DFT results

## rutile GeO2 (space group P42/mnm)
rigid-ion Morse (force field) results
unit cell volume (Z = 2): 56.42 Å³